Calculated properties

r²SCAN predicts that monoclinic Ag1 In1 O8 W2 (No. 15) has a tungsten 5d occupation number per atom of 3.0, a VBM-referenced center of mass of the occupied W 5d partial DOS of -5.28 eV, an oxygen 2p occupation number per atom of 4.8 and a VBM-referenced center of mass of the occupied O 2p partial DOS of -3.71 eV.

r²SCAN predicts that rhombohedral Ag1 Al3 (No. 166) has an Ag-site V$_{zz}$ of 0.75 ×10²¹ V/m² and an EFG asymmetry parameter η at the Ag site of 0.00.

r2SCAN+rVV10 gives tetragonal Al4 Fe3 Mn1 (No. 123) (remark: doubtful: the cells may be in different spin or electronic states, so their differences needn't come from the stated change) a magnetic moment of 0.58 μB/atom.

r²SCAN predicts that tetragonal Ag1 In1 S4 Zn2 (No. 121) has an Ag root mean square displacement (1D RMSD) at 298 K of 0.153 Å, a Zn root mean square displacement (1D RMSD) at 298 K of 0.114 Å, an In root mean square displacement (1D RMSD) at 298 K of 0.106 Å and a S root mean square displacement (1D RMSD) at 298 K of 0.104 Å.

r2SCAN with HSE06 band edges gives Zn vacancy in Cu2ZnSnS4 (I-42m) (remark: further charges may be stable) a (−1/−2) charge transition level above the VBM of 0.26 eV and a (−1/−2) charge transition level below the CBM of 0.90 eV.

r²SCAN predicts that half-Heusler LuNiBi (No. 216) (at T = 300 K) has a median mean free path of heat-carrying phonons of 50 nm, a median v$_g$ of heat-carrying phonons of 2.1 km s⁻¹ and a thermal-conductivity-weighted median phonon lifetime of 18 ps.

r2SCAN+SOC gives electron carriers in cubic Al1 Ba2 O6 Ta1 (No. 225) a Seebeck coefficient (1e+18 cm⁻³ doping, 300 K) of -590 uV/K, a Seebeck coefficient (1e+19 cm⁻³ doping, 300 K) of -393 uV/K, a Seebeck coefficient (1e+20 cm⁻³ doping, 300 K) of -209 uV/K and a Seebeck coefficient (1e+21 cm⁻³ doping, 300 K) of -87 uV/K.

r2SCAN+U predicts that monoclinic Cr1 Fe1 O6 Y2 (No. 14) has a r.m.s. amplitude of vibration of yttrium parallel to the a axis at 298 K of 0.067 Å, a square root of the b-axis mean-square displacement of Y at 298 K of 0.061 Å, an rms thermal displacement of Y atoms parallel to c at 298 K of 0.069 Å, a r.m.s. amplitude of vibration of iron parallel to the a axis at 298 K of 0.063 Å, a square root of the b-axis mean-square displacement of Fe at 298 K of 0.063 Å and an rms thermal displacement of Fe atoms parallel to c at 298 K of 0.062 Å.

r²SCAN predicts that monoclinic Ba2 Si4 Zn3 (No. 12) has an avg. Bader vol. (Ba) of 25.2 Å^3, an avg. Bader vol. (Zn) of 17.1 Å^3 and an avg. Bader vol. (Si) of 23.0 Å^3.

r2SCAN+rVV10 gives monoclinic C$_{11}$H$_{16}$BNO$_4$ (No. 4) an avg. Bader vol. (C) of 9.9 Å^3, an avg. Bader vol. (H) of 5.4 Å^3, an avg. Bader vol. (B) of 2.0 Å^3, an avg. Bader vol. (O) of 17.9 Å^3 and an avg. Bader vol. (N) of 10.8 Å^3.

r2SCAN+rVV10 predicts that tetragonal Hg1 Pb4 Se5 (No. 139) has an average Pb Bader charge of 0.94 e, an average Hg Bader charge of 0.49 e and an average Se Bader charge of -0.85 e.

r2SCAN+U gives tetragonal Nb2 Ni1 O6 (No. 136) a density of 5.55 g/cm3.

r2SCAN+rVV10 predicts that monoclinic S1 Se1 Sn4 Te2 (No. 10) has an ε″ (interband, 3 eV) of 18 and an ε″ (interband, 5 eV) of 3.7.

r²SCAN gives triclinic Ag3 F8 In1 (No. 1) a critical temperature for antiferromagnetic order of 46 K, a mean-field transition temperature T$_{MF}$ of 83 K, a Weiss constant θ of 13 K, a width of the magnon spectrum of 64 meV, a maximum magnon propagation speed of 7.0 km s⁻¹ and a minimum magnon velocity v$_{min}$ of 2.4 km s⁻¹.

HSE06 predicts that monoclinic S3 Si1 Sn1 (No. 14) has a calculated E$_g$^dir of 2.49 eV, a calculated E$_g$^SOC of 2.46 eV and a calculated E$_g$^dir (with SOC) of 2.46 eV.

r²SCAN predicts that hexagonal Cu1 Er3 S7 Si1 (No. 173) (remark: signs depend on the cell's orientation) has an electrooptic constant r$_{33}$ of -1.35 pm/V, an electrooptic constant r$_{13}$ of 0.92 pm/V, an electrooptic constant r$_{51}$ of 0.10 pm/V and an electrooptic constant r$_{41}$ of -0.01 pm/V.

r²SCAN gives orthorhombic Au2 Ba3 Zn1 (No. 62) an average Ba Bader charge of 1.11 e, an average Au Bader charge of -1.49 e and an average Zn Bader charge of -0.36 e.

PBE0 predicts that Si on Al's site next to a vacancy of O in alpha-Al2O3 (R-3c) (remark: Si_Al–v_O can rearrange into a lower defect) has a pairing energy (positive if bound) for (Si$_{Al}$-v$_{O}$)$^{+3}$ from Si$_{Al}^{+1}$ + v$_{O}^{+2}$ of -0.81 eV, a pairing energy (positive if bound) for (Si$_{Al}$-v$_{O}$)$^{+2}$ from Si$_{Al}^{+1}$ + v$_{O}^{+1}$ of -0.42 eV, a pairing energy (positive if bound) for (Si$_{Al}$-v$_{O}$)$^{+1}$ from Si$_{Al}^{+1}$ + v$_{O}^{0}$ of 0.24 eV and a pairing energy (positive if bound) for (Si$_{Al}$-v$_{O}$)$^{-1}$ from Si$_{Al}^{-1}$ + v$_{O}^{0}$ of 1.76 eV.

r²SCAN predicts that TaCo (Pnma) has a bare plasma frequency ω$_{pl}$ of 1.82 eV, a root-mean-square Fermi velocity of 2.36 ×10⁵ m/s, a ρλ of 39.1 ×10⁻¹⁶ Ω m², a ħω_p,min of 1.45 eV, a largest principal plasma frequency of 2.06 eV and a figure of merit ρλ along the optimal transport axis of 34.9 ×10⁻¹⁶ Ω m².

r2SCAN+rVV10 shifted to the HSE06 gap gives rhombohedral Rb2 S6 Ta1 U1 (No. 166) a calculated absorption onset relative to the band gap of 0.20 eV, a direct-transition absorption onset at α = 10 × 10⁴ cm⁻¹ of 1.06 eV, an absorption coefficient at 589 nm from direct transitions of 14 per μm and a photovoltaic efficiency limit of a 0.5 μm film from direct optical transitions of 21.6 %.

r²SCAN gives trigonal Ge2 La1 Ni2 Sc1 (No. 164) an unscreened Drude plasma frequency ħω_p of 3.81 eV, a smallest eigenvalue of the unscreened plasma frequency tensor of 3.54 eV, a lowest-energy plasmon of 14.68 eV, a solar absorptance of an opaque sample of 53 %, a VLT (10 nm film) of 33 % and a width of the hyperbolic region of 0.00 eV.

r²SCAN predicts that the (01-12) surface of ZnPtO3 (R3c) (remark: may be polar) has a γ$_{surf}$ of 1.53 J/m^2.

r2SCAN+rVV10 with HSE06 band edges gives ZnSiN$_2$(010) on SrMg$_2$N$_2$(10$\bar{1}$1) a valence band offset ΔE$_v$ (positive if lower in SrMg$_2$N$_2$) of -0.387 eV and a conduction band offset ΔE$_c$ (positive if lower in SrMg$_2$N$_2$) of 1.55 eV.

r²SCAN gives tetragonal Al1 In1 Mg1 O4 (No. 91) a frequency of the highest polar LO mode of 762 cm^-1.

r²SCAN predicts that the (0001) facet of C14 ErMg$_2$ (outermost layer Er, subsurface Mg) has a vacuum work function of 3.44 eV.

r²SCAN predicts that Y3Bi5O12 (I-43m) has an Y root mean square displacement (1D RMSD) at 298 K of 0.083 Å, a Bi root mean square displacement (1D RMSD) at 298 K of 0.078 Å and an O root mean square displacement (1D RMSD) at 298 K of 0.099 Å.

GGA-PBEsol gives monoclinic Ca2 Sr5 (No. 15) a unit-cell parameter a of 18.25 Å, a cell parameter along the b axis of 7.065 Å, a lattice parameter c of 10.63 Å, a density of 2.514 g/cm3, a ⟨d$_{NN}$⟩ of 4.028 Å and a conventional-cell β of 92.85 degrees.

r2SCAN+rVV10 gives PtIrS4 (C2/m) a wavelength of the reflectance dip of 700 nm and a R at the reflectance dip of 33 %.

r2SCAN+rVV10 predicts that the (310) surface of LiAl5Sb4Te2 (C2) (remark: may be polar) has a γ$_{surf}$ of 0.67 J/m^2.

r2SCAN+rVV10 predicts that Ta$_2$N(0001) covered by TaN(10$\bar{1}$0) (P$\bar{6}$2m) has an ideal work of separation (W$_{sep}$) of 5.63 J/m^2, a shortest film–substrate distance of 2.24 Å and a Φ(TaN) − Φ(Ta$_2$N) of -0.46 eV.

r2SCAN+rVV10 predicts that Na4SnSe4 (P-421c) has a volume per atom of 26.4 Å³ per atom.

r²SCAN gives monoclinic Ni6 Pt1 Rh2 (No. 12) a modulus of the Ni atomic spin moment with SO coupling of 0.93 μB, a modulus of the Rh atomic spin moment with SO coupling of 0.84 μB, a modulus of the Pt atomic spin moment with SO coupling of 0.37 μB and a net spin magnetisation including spin-orbit coupling of 7.12 μB per formula unit.